{"formula": "NaBeCrTe3", "sg": "Cmcm", "xc": "r2SCAN+rVV10", "nearest neighbours (Be–Te) [Å]": 2.43, "nearest neighbours (Cr–Te) [Å]": 2.76, "nearest neighbours (Na–Te) [Å]": 3.27}
{"formula": "GaSI", "sg": "Pca21", "xc": "HSE06", "calculated band gap [eV]": 3.2}
{"formula": "Sc6WO12(0001) surface", "sg": "R-3", "xc": "r2SCAN", "surface semilocal ionisation energy [eV]": 7.04, "surface semilocal electron affinity [eV]": 3.41}
{"formula": "Ca5Sn2As6", "sg": "Pbam", "case": "interstitial As, in the growth that favours it most", "xc": "r2SCAN+rVV10 with HSE06 band edges", "formation energy with Fermi level in mid gap [eV]": 1.23}
{"formula": "KTlCuBr4", "sg": "P21/m", "xc": "HSE06", "calculated band gap [eV]": 1.4}
{"formula": "Sr3NbN3", "sg": "P63/m", "xc": "r2SCAN", "bulk modulus [GPa]": 61}
{"formula": "Sr2NiIr3Sn4", "sg": "P-4m2", "xc": "r2SCAN", "states at the Fermi level [per eV per atom]": 0.68}
{"formula": "CaTlSbBr2Cl4", "sg": "C2", "case": "uniaxial [001] strain of +3%", "xc": "PBEsol", "remark": "without LO-TO splitting", "highest zone-center phonon frequency [cm-1]": 238}
{"formula": "PdGeSbO6", "sg": "C2/c", "xc": "r2SCAN", "net magnetic moment [μB/atom]": 0.1}
{"formula": "K2LuIrO6", "sg": "Fm-3m", "xc": "r2SCAN", "states at the Fermi level per eV per atom of its element (Lu 5d)": 0.068, "states at the Fermi level per eV per atom of its element (Lu 4f)": 0.055, "states at the Fermi level per eV per atom of its element (Ir 5d)": 1.60, "states at the Fermi level per eV per atom of its element (O 2p)": 0.48}
{"formula": "Ca6Rh5O15", "sg": "R32", "xc": "HSE06", "sizes of the largest moments within atomic spheres (Rh) [μB]": 0.59, "sizes of the largest moments within atomic spheres (O) [μB]": 0.11}
{"formula": "Tl2Pb2O3", "sg": "P21/c", "xc": "r2SCAN", "formation energy [eV/atom]": -0.9}
{"formula": "MoCoSi", "sg": "F-43m", "xc": "PBEsol", "energy relative to the Pnma structure [meV/atom]": 302.8, "Poisson's ratio (Hill average)": 0.323, "longitudinal speed of sound in a polycrystal [km/s]": 6.830, "transverse speed of sound in a polycrystal [km/s]": 3.495, "elastic Debye temperature [K]": 486.0}
{"formula": "ordered Ta1.5Nb0.5O5", "sg": "Cm", "xc": "TM", "remark": "doubtful", "hole mass (harmonic mean over directions) [m_e]": 2.099}
{"formula": "Sc5Pt6Sn", "sg": "Immm", "xc": "r2SCAN", "field gradient Vzz (Sn) [×10²¹ V/m²]": 4.33, "field gradient's asymmetry (Sn)": 0.44}
{"formula": "C6H4S4", "sg": "P21/c", "xc": "r2SCAN + SOC", "valence spin splitting [meV]": 0.00, "valence spin splitting coefficient α [eV Å]": 0.00, "conduction spin splitting [meV]": 0.00, "conduction spin splitting coefficient α [eV Å]": 0.00}
{"formula": "MnAl2AsO8", "sg": "Cmmm", "case": "temperature: 600 K", "xc": "r2SCAN+U", "lattice thermal conductivity (a) [W/(m K)]": 12, "lattice thermal conductivity (b) [W/(m K)]": 10, "lattice thermal conductivity (c) [W/(m K)]": 18}
{"formula": "film of largely disordered WY on a-HfO2, with 7 interfacial O atoms per nm²", "xc": "r2SCAN", "remark": "a learned potential made the glass", "work function of the parted electrode [eV]": 3.167}
{"formula": "Y6InTe5", "sg": "C2/m", "xc": "r2SCAN+rVV10", "plasma frequency [eV]": 3.87, "rms Fermi velocity [×10⁵ m/s]": 6.45, "resistivity times mean free path [×10⁻¹⁶ Ω m²]": 21.8, "lowest plasma frequency [eV]": 3.79, "highest plasma frequency [eV]": 3.96, "resistivity times mean free path along best axis [×10⁻¹⁶ Ω m²]": 21.3}
{"formula": "NiAgAs2", "sg": "P-3m1", "xc": "r2SCAN", "volume [Å³/atom]": 17}
{"formula": "amorphous SiO2", "case": "S on O's site, mean over sites", "xc": "HSE06", "remark": "this method missed its lab check; a learned potential made the glass; HSE06 spreads holes too much in silica", "vertical level above valence band (charge +2 to +1) [eV]": 4.31, "vertical level below conduction band (charge +2 to +1) [eV]": 3.19, "vertical level above valence band (charge +1 to 0) [eV]": 2.96, "vertical level below conduction band (charge +1 to 0) [eV]": 4.54, "vertical level above valence band (charge 0 to +1) [eV]": 0.23, "vertical level below conduction band (charge 0 to +1) [eV]": 7.26}
{"formula": "Cs6HF5", "sg": "C2/m", "xc": "r2SCAN+rVV10", "electron mass (at 3° from a) [m_e]": 0.64, "electron mass (across that direction) [m_e]": 0.65}
{"formula": "F-43m ZnS(110) on Cmcm BaZnOS(010)", "xc": "r2SCAN+rVV10", "work of separation [J/m²]": 0.324, "shortest distance across [Å]": 2.44, "interface dipole [eV]": 0.726}
{"formula": "La2Te5", "sg": "Cmcm", "xc": "r2SCAN+rVV10", "permittivity at 633 nm (ε1)": 1.6, "permittivity at 633 nm (ε2)": 2.8}